- tetragonal Zr4RhGa in P4/mcc, #124: PET-OMat-S (machine-learned potential) unit cell volume 243.3 Å³, number of atoms in the cell 12
- Ni4CuAl3 in P4/mmm: DFT (PBEsol) volume of the unit cell 92.13 Å³, number of formula units Z 1
- NiPdTe in Pnma: DFT (r2SCAN) cell volume V (12 atoms) 199.6 Å³
- monoclinic Mg2PN3 in Cc, #9: DFT (r2SCAN) unit cell volume (24 atoms) 261.1 Å³, volume per atom 10.88 Å³
- tetragonal CaYSi4 in I-4m2, #119: DFT (r2SCAN) unit-cell volume 239.9 Å³, number of atoms in the cell 12
- TiNi2Si6 in P-3m1: DFT (r2SCAN) unit-cell volume 126.6 Å³, number of formula units Z 1
- HfZrMo4O16 in C2: DFT (r2SCAN) unit cell volume 569.4 Å³, number of atoms in the cell 44
- hcp cobalt in P63/mmc, #194: DFT (PBEsol) unit-cell volume 20.62 Å³, number of atoms in the cell 2
- monoclinic CoCu2Pd3In6 in P2/m, #10: PET-OMat-S (machine-learned potential) unit-cell volume 237.6 Å³, number of atoms in the cell 12
- HfTiMnNi in P4mm: DFT (r2SCAN) unit cell volume 57.57 Å³, number of formula units Z 1
- tetragonal SnGeSi8 in I-4, #82: r2SCAN+rVV10 unit cell volume 429.2 Å³, number of formula units Z 2
- tetragonal Ti2V2W2Zn in I4/mmm, #139: DFT (LDA) cell volume V (14 atoms) 199.8 Å³
- Cs3BiTeO6 in R3m: hybrid DFT (HSE06) cell volume (hexagonal axes, 33 atoms) 706.5 Å³
- WTiSi2 in Pmc21: DFT (r2SCAN) cell volume V 114.4 Å³, number of atoms in the cell 8
- orthorhombic ordered Rb0.75K0.25CuO in Imm2, #44: r2SCAN+D4 conventional cell volume 544.8 Å³, number of atoms in the cell 24
- cubic MgRhSb in F-43m, #216: DFT (r2SCAN) unit cell volume 238.4 Å³, number of formula units Z 4, volume per atom 19.87 Å³